Calculations on B4MoSiV3 (#59) with DFT-PBE yield a volumetric mass density of 6.06 g/cm3, an energy above the lowest-energy combination of other phases of 69 meV atom⁻¹, an atomisation energy per atom of 6.46 eV per atom and a density of states at the Fermi level of 0.32 per eV per atom.
Experiment gives Li2SiF6 (hexagonal, P321) a density of 2.8 g/cm³. With DFT-r2SCAN, we obtain for Li2SiF6 (R3) a volumetric mass density of 2.89 g/cm3 and an atomisation energy per atom of 4.81 eV per atom.
Calculations on BaCI (#14) with rev-vdW-DF2 yield a volumetric mass density of 4.25 g/cm3 and an energy above the lowest-energy combination of other phases of 128 meV atom⁻¹.
Calculations on BaClSb (#129) with DFT-r2SCAN yield a volumetric mass density of 5.12 g/cm3, an energy above the lowest-energy combination of other phases of 11 meV atom⁻¹, an atomisation energy per atom of 3.87 eV per atom and a density of states at the Fermi level of 0.10 per eV per atom.
Calculations on BFO3Si (#146) with DFT-r2SCAN yield a volumetric mass density of 1.05 g/cm3, an energy above the lowest-energy combination of other phases of 33 meV atom⁻¹ and an atomisation energy per atom of 6.25 eV per atom.
Calculations on Co2LiMnO4 (#2) with r2SCAN+U yield a volumetric mass density of 5.42 g/cm3.
Calculations on BIrRu5Ta2 (#129) with DFT-r2SCAN yield a volumetric mass density of 14.39 g/cm3, an energy above the lowest-energy combination of other phases of 2 meV atom⁻¹, an atomisation energy per atom of 7.20 eV per atom and a density of states at the Fermi level of 0.52 per eV per atom.
With DFT-r2SCAN, we obtain for Sr2Ni3 (P-3m1) a volumetric mass density of 4.66 g/cm3, an atomisation energy per atom of 3.56 eV per atom and a density of states at the Fermi level of 0.64 per eV per atom.
Calculations on Na3VO4·3H2O (#146) with DFT-r2SCAN yield a volumetric mass density of 2.49 g/cm3, an energy above the lowest-energy combination of other phases of -20 meV atom⁻¹ and an atomisation energy per atom of 4.13 eV per atom.
With DFT-r2SCAN, we obtain for C2Fe3Mn4Zn (#47) a volumetric mass density of 6.71 g/cm3, an energy above the lowest-energy combination of other phases of 108 meV atom⁻¹, an atomisation energy per atom of 4.32 eV per atom and a density of states at the Fermi level of 0.50 per eV per atom.
With DFT-r2SCAN, we obtain for LiMn3O4 (#65) a volumetric mass density of 4.92 g/cm3, an energy above the lowest-energy combination of other phases of 29 meV atom⁻¹, an atomisation energy per atom of 4.84 eV per atom and a density of states at the Fermi level of 0.17 per eV per atom.
Calculations on AlGaSe2 (#160) with r2SCAN+rVV10 yield a volumetric mass density of 4.29 g/cm3, an energy above the lowest-energy combination of other phases of 33 meV atom⁻¹ and an atomisation energy per atom of 3.80 eV per atom.